DFT results

## Cu3Pt4Sb in I4/mmm
r²SCAN results
formation energy per atom: -0.2 eV/atom

## AgMg2Y in Cmcm
r²SCAN results
formation energy per atom: -0.2 eV/atom

## Y3Ti2Al9 in Immm
r²SCAN results
formation energy per atom: -0.5 eV/atom

## V2Mn4Ga3 in P-3m1
r²SCAN results
formation energy per atom: -0.3 eV/atom

## Ge2SiS6 in Ibam
r²SCAN results
formation energy per atom: -0.5 eV/atom

## NbOF3 in P-421m
r²SCAN+rVV10 results
formation energy per atom: -3.2 eV/atom

## Ni4CaSi4 in I4/m
r²SCAN results
formation energy per atom: -0.5 eV/atom

## iseite (Mo3Mn2O8)
SCAN results
formation energy per atom: -2.1 eV/atom

## Zn2AgZr in Cmcm
r²SCAN results
formation energy per atom: -0.2 eV/atom

## Sc3As2Se in Immm
AM05 results
formation energy per atom: -1.6 eV/atom

## Pb2MnO3 in Immm
LDA results
remark: not the ground state; doubtful: it includes the strain energy of another functional's geometry
formation energy per atom: -1.3 eV/atom

## Pt7Rh4Zr in P-1
r²SCAN results
formation energy per atom: -0.3 eV/atom